r²SCAN gives Ca2MnWN4 (No. 31) an atomic volume of 15.3 Å³/atom.
r2SCAN + SOC predicts that KAt (No. 225) has a valence-band split-off energy of 3.07 eV, a magnitude of the valence-band spin splitting of 0.00 meV, a valence-band spin-splitting constant of 0.00 eV Å, a CB spin splitting of 0.00 meV and a CB spin-splitting coefficient α of 0.00 eV Å.
r²SCAN predicts that Bi7Ir3O18 (No. 8) has a stiffness coefficient c11 of 152 GPa, a stiffness coefficient c12 of 46.3 GPa, a stiffness coefficient c13 of 43.1 GPa, a stiffness coefficient c22 of 232 GPa, a stiffness coefficient c23 of 77.4 GPa and a stiffness coefficient c33 of 204 GPa.
PET-OMat-S (machine-learned potential) gives LiCo2IO6 (R3) an atomic volume of 10.2 Å³/atom.
r²SCAN gives Zr2MoO4(PO4)2 (Pbcn) a valence-band separation E_v1 − E_v2 of 0.00 eV.
GW (G₀W₀@HSE06) gives ordered Cd0.75Zn0.25O (No. 31) a quasiparticle weight at the valence band maximum of 0.76 and a quasiparticle renormalization factor Z at the CBM of 0.83.
r2SCAN+rVV10 gives Ge5Te6 (No. 166) (remark: without LO-TO splitting) a top zone-centre optical mode of 199 cm⁻¹.
HSE predicts that RbYCoCl6 (No. 5) has a size of the largest magnetic moment inside any cobalt atomic sphere of 2.70 μ_B.
r2SCAN+rVV10 gives a film of CaWO4 (001) on Cs2SnCl6 (100) a separation work of 0.204 J m-2, a shortest distance across the interface of 3.03 Å and an interface dipole (ID) of 0.765 eV.
perturbation theory (r2SCAN) gives epsilon-Lu2S3 an ε_∞ (AMSET input) of 5.8.
PBE0 gives an O monovacancy complexed with an Al monovacancy (V(O)–V(Al)) in theta-Al2O3 an ε(+/2+) − E_v of 0.46 eV, an ε(0/+) − E_v of 1.22 eV, an ε(−/0) − E_v of 1.97 eV, an ε(2−/−) − E_v of 5.69 eV and an ε(3−/2−) − E_v of 5.99 eV.
r²SCAN gives V3Sb2S6 (P63/mcm) a volume dependence of the magnetic moment, ∂ln m/∂ln V of 10.6 and a bulk modulus of 54.2 GPa.
r²SCAN predicts that FeNiCu2 (No. 99) has a first-neighbor distance r(Fe–Ni) of 2.48 Å, a first-neighbor distance r(Ni–Cu) of 2.50 Å and a nearest-neighbour Cu–Cu distance of 2.53 Å.
r2SCAN+rVV10 gives LiSn2IBr4 (No. 12) a V_zz(Li) of -0.035 ×10²¹ V/m², a Li-site field-gradient asymmetry parameter of 0.80, an absolute value of eQV_zz/h at the lithium nucleus of 0.034 MHz, a highest pure quadrupole resonance frequency of lithium of 0.019 MHz, a V_zz(Sn) of 6.37 ×10²¹ V/m² and a Sn-site field-gradient asymmetry parameter of 0.44.
r²SCAN gives ScRu2Si (No. 225) (remark: metallic, and in good metals electrons carry most of the heat) a ratio of bulk modulus to shear modulus of 2.74, a longitudinal sound velocity v_L of 6.23 km s⁻¹, a transverse acoustic velocity of 3.09 km s⁻¹, a mean acoustic wave velocity of 3.47 km s⁻¹, a Θ_D of 428 K and a lower limit of lattice thermal conductivity of 1.2 W m⁻¹ K⁻¹.
HSE06 + SOC gives the GaN/In0.3125Al0.375Ga0.3125N heterojunction, (0001) orientation, at the in-plane lattice constant of GaN a theoretical energy gap of GaN of 3.223 eV and a theoretical energy gap of In0.3125Al0.375Ga0.3125N of 2.672 eV.
r2SCAN+U gives Cu2WTcO6 (R-3) a heat of formation of -1.49 eV per atom.
r²SCAN predicts that Hf2FeCu3Al2 (No. 156) has an unsigned on-site spin magnetic moment (Fe, w/ SOC) of 1.66 μ_B.
r²SCAN gives LaCuO3 (No. 40) (at a temperature of 300 K) a median free path of the heat carriers of 80 nm, a median speed of heat-carrying phonons of 2.9 km s⁻¹ and a median relaxation time τ of the heat carriers of 23 ps.
GGA-PBEsol gives GaAl2N3 (No. 119) ((001) plane strained biaxially by -3%) a minimum optical phonon frequency ω_min at the Γ point (imaginary modes negative) of 201.9 cm⁻¹, a mean κ_lat (T = 300 K) of 141.7 W m⁻¹ K⁻¹, a lattice contribution to the thermal conductivity normal to the c axis at 300 K of 167.8 W m⁻¹ K⁻¹ and a κ_l,avg (300 K, no isotope scattering) of 149.4 W m⁻¹ K⁻¹.
r²SCAN gives SrSnTeO6 (No. 149) (remark: signs depend on the cell's orientation) a piezoelectric modulus e14 of -0.04 C/m² and a piezoelectric modulus e22 of 0.17 C/m².
vdW-DF3-opt1 predicts that PtCu (No. 65) (remark: doubtful: it includes the strain energy of another functional's geometry) has a total energy with respect to the Pmmn structure of -18.01 meV atom⁻¹.
r2SCAN+rVV10 gives a film of LaNi2 (100) on ZnO (10-10) (remark: this method failed a lab check: work of separation) a separation work of 2.52 J m-2.
r²SCAN predicts that Zr2Pd2Au (Cmcm) has an intensity reflection coefficient at 450 nm of 40 %, an intensity reflection coefficient at 550 nm of 41 %, an intensity reflection coefficient at 633 nm of 45 % and an intensity reflection coefficient at 650 nm of 45 %.